Simulation summary

HSE06 with spin–orbit coupling gives the junction between In0.0625Ga0.9375Sb and Al0.0625Ga0.9375Sb on GaSb(110) a ΔEc (Al0.0625Ga0.9375Sb relative to In0.0625Ga0.9375Sb) of 0.0723 eV, a ΔEv (In0.0625Ga0.9375Sb relative to Al0.0625Ga0.9375Sb) of 0.0584 eV, a computed band gap Eg of In0.0625Ga0.9375Sb of 0.510 eV and a computed band gap Eg of Al0.0625Ga0.9375Sb of 0.640 eV.

HSE06 with spin–orbit coupling predicts that the junction between Si0.78125Ge0.21875 and Si0.65625Ge0.34375 on Si0.59375Ge0.40625(001) has a ΔEc (Si0.65625Ge0.34375 relative to Si0.78125Ge0.21875) of 0.111 eV, a ΔEv (Si0.78125Ge0.21875 relative to Si0.65625Ge0.34375) of -0.072 eV, a computed band gap Eg of Si0.78125Ge0.21875 of 0.929 eV and a computed band gap Eg of Si0.65625Ge0.34375 of 0.968 eV.

a dielectric-dependent hybrid with spin–orbit coupling gives the junction between KTaO3 and Na0.5Ag0.5NbO3 on SrTiO3(001) (remark: this method failed a lab check: barrier for electrons) a ΔEc (Na0.5Ag0.5NbO3 relative to KTaO3) of -0.446 eV.

HSE06 with spin–orbit coupling gives the junction between AlAs and Al0.25Ga0.75As on GaAs(001) a ΔEc (Al0.25Ga0.75As relative to AlAs) of 0.093 eV, a ΔEv (AlAs relative to Al0.25Ga0.75As) of -0.441 eV, a computed band gap Eg of AlAs of 1.971 eV and a computed band gap Eg of Al0.25Ga0.75As of 1.623 eV.

HSE06 with spin–orbit coupling predicts that the junction between GaAs0.9375P0.0625 and Al0.75Ga0.25As0.875P0.125 on GaAs(001) has a ΔEc (Al0.75Ga0.25As0.875P0.125 relative to GaAs0.9375P0.0625) of 0.135 eV, a ΔEv (GaAs0.9375P0.0625 relative to Al0.75Ga0.25As0.875P0.125) of 0.465 eV, a computed band gap Eg of GaAs0.9375P0.0625 of 1.354 eV and a computed band gap Eg of Al0.75Ga0.25As0.875P0.125 of 1.954 eV.

HSE06 with spin–orbit coupling predicts that In0.25Ga0.75As0.3125Sb0.6875/AlAs0.5Sb0.5 on InAs(001) has a ΔEc (AlAs0.5Sb0.5 relative to In0.25Ga0.75As0.3125Sb0.6875) of 0.494 eV, a ΔEv (In0.25Ga0.75As0.3125Sb0.6875 relative to AlAs0.5Sb0.5) of 0.522 eV, a computed band gap Eg of In0.25Ga0.75As0.3125Sb0.6875 of 0.336 eV and a computed band gap Eg of AlAs0.5Sb0.5 of 1.35 eV.

HSE06 with spin–orbit coupling gives AlN/GaN on Al0.5Ga0.5N(0001) a ΔEc (GaN relative to AlN) of -1.377 eV, a computed band gap Eg of AlN of 5.356 eV and a computed band gap Eg of GaN of 3.288 eV. When the interface of GaN with AlN is measured, the conduction band offset is 2.05 eV (in size, along [0001]).

HSE06 with spin–orbit coupling predicts that the junction between GaAs0.0625Sb0.9375 and AlAs on In0.47Al0.53As(110) has a ΔEc (AlAs relative to GaAs0.0625Sb0.9375) of 0.0809 eV, a ΔEv (GaAs0.0625Sb0.9375 relative to AlAs) of 1.36 eV, a computed band gap Eg of GaAs0.0625Sb0.9375 of 0.382 eV and a computed band gap Eg of AlAs of 1.83 eV.

a dielectric-dependent hybrid with spin–orbit coupling predicts that Ba0.5Pb0.5Zr0.5Sn0.5O3/La0.5Y0.5Sc0.75In0.25O3 on Ba0.5Pb0.5Zr0.5Sn0.5O3(001) (remark: this method failed a lab check: barrier for electrons) has a ΔEc (La0.5Y0.5Sc0.75In0.25O3 relative to Ba0.5Pb0.5Zr0.5Sn0.5O3) of 1.467 eV.

HSE06 with spin–orbit coupling gives Si0.5Ge0.5/Si0.6875Ge0.3125 on Ge(110) a ΔEc (Si0.6875Ge0.3125 relative to Si0.5Ge0.5) of -0.129 eV, a ΔEv (Si0.5Ge0.5 relative to Si0.6875Ge0.3125) of 0.0893 eV, a computed band gap Eg of Si0.5Ge0.5 of 0.893 eV and a computed band gap Eg of Si0.6875Ge0.3125 of 0.853 eV.

HSE06 with spin–orbit coupling predicts that the junction between AlSb and In0.3125Al0.25Ga0.4375As0.125Sb0.875 on AlAs0.125Sb0.875(001) has a ΔEc (In0.3125Al0.25Ga0.4375As0.125Sb0.875 relative to AlSb) of -0.408 eV, a ΔEv (AlSb relative to In0.3125Al0.25Ga0.4375As0.125Sb0.875) of -0.343 eV, a computed band gap Eg of AlSb of 1.445 eV and a computed band gap Eg of In0.3125Al0.25Ga0.4375As0.125Sb0.875 of 0.694 eV.

a dielectric-dependent hybrid with spin–orbit coupling predicts that the junction between Ba0.5Pb0.5TiO3 and KTaO3 on NdScO3(001) (remark: this method failed a lab check: barrier for electrons) has a ΔEc (KTaO3 relative to Ba0.5Pb0.5TiO3) of 0.256 eV.

HSE06 with spin–orbit coupling gives Cd0.1875Mg0.8125S/Ge on Ge(110) (remark: this method failed a lab check: barrier for electrons) a ΔEc (Ge relative to Cd0.1875Mg0.8125S) of -0.307 eV.

HSE06 with spin–orbit coupling predicts that In0.75Ga0.25As/AlAs0.125Sb0.875 on In0.75Ga0.25As(110) has a ΔEc (AlAs0.125Sb0.875 relative to In0.75Ga0.25As) of 1.02 eV, a ΔEv (In0.75Ga0.25As relative to AlAs0.125Sb0.875) of -0.287 eV, a computed band gap Eg of In0.75Ga0.25As of 0.421 eV and a computed band gap Eg of AlAs0.125Sb0.875 of 1.16 eV.

HSE06 with spin–orbit coupling predicts that Zn0.5Cd0.5Se0.125Te0.875/InAs0.75P0.1875Sb0.0625 on InP0.5625Sb0.4375(110) (remark: this method failed a lab check: barrier for electrons) has a ΔEc (InAs0.75P0.1875Sb0.0625 relative to Zn0.5Cd0.5Se0.125Te0.875) of -1.114 eV.

HSE06 with spin–orbit coupling predicts that Hg0.5625Cd0.4375Se/MgSe0.6875Te0.3125 on CdSe(001) has a ΔEc (MgSe0.6875Te0.3125 relative to Hg0.5625Cd0.4375Se) of 1.992 eV, a ΔEv (Hg0.5625Cd0.4375Se relative to MgSe0.6875Te0.3125) of 0.449 eV, a computed band gap Eg of Hg0.5625Cd0.4375Se of 0.403 eV and a computed band gap Eg of MgSe0.6875Te0.3125 of 2.843 eV.

HSE06 with spin–orbit coupling predicts that the junction between Al0.3125Ga0.6875N and Al0.125Ga0.875N on GaN(0001) has a ΔEc (Al0.125Ga0.875N relative to Al0.3125Ga0.6875N) of -0.217 eV, a computed band gap Eg of Al0.3125Ga0.6875N of 3.795 eV and a computed band gap Eg of Al0.125Ga0.875N of 3.466 eV.

a dielectric-dependent hybrid with spin–orbit coupling gives the junction between KNb0.5Sb0.5O3 and BaZr0.25Ti0.75O3 on KNb0.5Sb0.5O3(001) (remark: this method failed a lab check: barrier for electrons) a ΔEc (BaZr0.25Ti0.75O3 relative to KNb0.5Sb0.5O3) of -0.799 eV.

HSE06 with spin–orbit coupling predicts that Al0.4375Ga0.5625As/AlAs on GaAs(001) has a ΔEc (AlAs relative to Al0.4375Ga0.5625As) of -0.279 eV, a ΔEv (Al0.4375Ga0.5625As relative to AlAs) of 0.335 eV, a computed band gap Eg of Al0.4375Ga0.5625As of 1.92 eV and a computed band gap Eg of AlAs of 1.97 eV.

HSE06 with spin–orbit coupling predicts that In0.4375Al0.5625As/In0.625Ga0.375As on InP(110) has a ΔEc (In0.625Ga0.375As relative to In0.4375Al0.5625As) of -0.610 eV, a ΔEv (In0.4375Al0.5625As relative to In0.625Ga0.375As) of -0.334 eV, a computed band gap Eg of In0.4375Al0.5625As of 1.497 eV and a computed band gap Eg of In0.625Ga0.375As of 0.553 eV.

a dielectric-dependent hybrid with spin–orbit coupling predicts that the junction between BiGa0.25Sc0.75O3 and SrTiO3 on SrTiO3(001) (remark: this method failed a lab check: barrier for electrons) has a ΔEc (SrTiO3 relative to BiGa0.25Sc0.75O3) of -0.775 eV.

HSE06 with spin–orbit coupling gives the junction between ZnS and AlP on Al0.3125Ga0.6875P(110) (remark: this method failed a lab check: barrier for electrons) a ΔEc (AlP relative to ZnS) of -0.372 eV.

HSE06 with spin–orbit coupling predicts that Si0.09375Ge0.90625/Si on Si0.46875Ge0.53125(110) has a ΔEc (Si relative to Si0.09375Ge0.90625) of -0.440 eV, a ΔEv (Si0.09375Ge0.90625 relative to Si) of 0.706 eV, a computed band gap Eg of Si0.09375Ge0.90625 of 0.699 eV and a computed band gap Eg of Si of 0.965 eV.

HSE06 with spin–orbit coupling gives the junction between Al0.75Ga0.25As and Al0.125Ga0.875As on GaAs(001) a ΔEc (Al0.125Ga0.875As relative to Al0.75Ga0.25As) of -0.161 eV, a ΔEv (Al0.75Ga0.25As relative to Al0.125Ga0.875As) of -0.361 eV, a computed band gap Eg of Al0.75Ga0.25As of 1.961 eV and a computed band gap Eg of Al0.125Ga0.875As of 1.439 eV.